{"compound": "IrLi4O4", "space_group": "I4/m, no. 87", "method": "BEEF-vdW", "remark": "not the ground state", "total magnetic moment per formula unit [μB]": 3.00}
{"compound": "Be9Zn3PoSe11", "space_group": "P3m1, no. 156", "method": "r2SCANh", "total magnetic moment per formula unit [μB]": 0.00}
{"compound": "IrVSb", "space_group": "F-43m, no. 216", "method": "r²SCAN", "total magnetic moment per formula unit [μB]": 0.00}
{"compound": "NiPt2Fe3Mn2", "space_group": "Pmm2, no. 25", "method": "r2SCAN+rVV10", "remark": "not the ground state", "total magnetic moment per formula unit [μB]": 18.70}
{"compound": "KCuO", "space_group": "Pnma", "method": "HSE", "total magnetic moment per formula unit [μB]": 0.00}
{"compound": "AuNaRb2F6", "space_group": "Fm-3m, no. 225", "method": "r²SCAN", "total magnetic moment per formula unit [μB]": 0.00}
{"compound": "InPtSc", "space_group": "P-62m, no. 189", "method": "r²SCAN", "total magnetic moment per formula unit [μB]": 0.00}
{"compound": "TiNiBa2O5", "space_group": "Pmmm, no. 47", "method": "r2SCAN+rVV10", "remark": "the magnetic order is undecided", "total magnetic moment per formula unit [μB]": 0.00}
{"compound": "Y4Ca5Ge10", "space_group": "Pm, no. 6", "method": "r²SCAN", "total magnetic moment per formula unit [μB]": 0.00}
{"compound": "Li3Al3O2(CN2)4", "space_group": "P-3m1", "method": "r²SCAN", "total magnetic moment per formula unit [μB]": 0.00}
{"compound": "Al3CuTi", "space_group": "P4/mmm, no. 123", "method": "r²SCAN", "total magnetic moment per formula unit [μB]": 0.00}
{"compound": "PbBa2", "space_group": "I4/mmm, no. 139", "method": "r2SCAN+rVV10", "total magnetic moment per formula unit [μB]": 0.00}